Calculations on perovskite ZnKF3 (Pm-3m, cubic) with r²SCAN yield a lattice vibrational entropy at 50 K of 10.5 J/(mol K), a lattice vibrational entropy at 100 K of 43.0 J/(mol K), a lattice vibrational entropy at 200 K of 101.5 J/(mol K), a lattice vibrational entropy at 298 K of 144.5 J/(mol K), a lattice vibrational entropy at 600 K of 226.5 J/(mol K) and a lattice vibrational entropy at 1000 K of 289.0 J/(mol K).

With PBEsol+DMFT, we obtain for CuPbAsS4 (C2, monoclinic) an electronic heat capacity coefficient of 7.651 mJ/(mol K²).

With r²SCAN+rVV10, we obtain for a-SiC:H (31 at.% Si, 43 at.% C and 26 at.% H, density 2.373 g/cm³) (remark: a learned potential made the glass) a S_vib at T = 300 K of 0.972 k_B per atom and a vibrational zero-point energy of 157 meV per atom.

With PBEsol+DMFT, we obtain for NiSi2 (Fm-3m) (+4.5% shear strain between [110] and [001]) an electronic heat capacity coefficient of 2.172 mJ/(mol K²).

With r²SCAN, we obtain for Rh2Ni2Fe3 (C2/m, monoclinic) an energy above the hull (EAH) of 124 meV per atom, an E_coh per atom of 4.95 eV per atom, a total density of states (TDOS) at E_F of 0.72 per eV per atom, a bare Sommerfeld coefficient of 11.97 mJ/(mol K²) and a density ρ of 9.41 g/cm^3.

Calculations on Zn2Pt5Mn (I4/mmm, tetragonal) with r²SCAN yield an energy above the hull (EAH) of 32 meV per atom, an E_coh per atom of 4.86 eV per atom, a total density of states (TDOS) at E_F of 0.59 per eV per atom, a bare Sommerfeld coefficient of 11.20 mJ/(mol K²), a density ρ of 16.49 g/cm^3 and a DFT+SOC formation energy of -0.515 eV per atom.

Calculations on Ga4Rh2Sr3 (C2/m, monoclinic) with r²SCAN yield an energy above the hull (EAH) of 70 meV per atom, an E_coh per atom of 3.67 eV per atom, a total density of states (TDOS) at E_F of 0.56 per eV per atom, a bare Sommerfeld coefficient of 11.79 mJ/(mol K²) and a density ρ of 5.82 g/cm^3.

Calculations on Sn2CdBeAs4 (I-4, tetragonal) with PET-OMAD-S (machine-learned potential) yield a lowest Γ-point phonon frequency excluding acoustic modes (imaginary reported as negative) of 55.82 cm^-1, an average linear thermal expansion coefficient at 300 K of 5.309 ×10⁻⁶ K⁻¹, an average Grüneisen parameter at 300 K of 0.600, a C_p(300 K) of 183.92 J/(mol K) and a S_298.15 of 280.80 J/(mol K).